Calculated properties

DFT (r2SCAN) predicts that Zr4CoGa3 (Pmm2) has a volume of the conventional unit cell of 147.9 Å³, a number of atoms in the cell of 8 and a volume per atom of 18.49 Å³.

r²SCAN+rVV10 gives Ba2LuBiO6 (Fm-3m) a unit cell volume of 618.4 Å³ and a number of formula units Z of 4.

MACE-MPA-0 (machine-learned potential) predicts that NbNiAg (P6_3/mmc) has a conventional cell volume (Z = 2) of 90.93 Å³.

hybrid DFT (HSE06) gives MnRh2Ga (Fm-3m) a volume of the conventional unit cell (16 atoms) of 221.5 Å³ and a volume per atom of 13.84 Å³.

PET-OMat-S (machine-learned potential) predicts that TaW2N3 (P-6m2) has a unit cell volume of 63.50 Å³ and a number of atoms in the cell of 6.

DFT (r2SCAN) gives Ti4Ru5Sn (P4/mmm) a cell volume V of 147.9 Å³ and a number of atoms in the cell of 10.

DFT (r2SCAN) gives IrCdIn2 (Cmcm) a cell volume (Z = 4) of 329.6 Å³.

r²SCAN+SOC gives Ti8Hg (I4/mmm) a conventional cell volume (Z = 2) of 314.3 Å³ and a volume per atom of 17.46 Å³.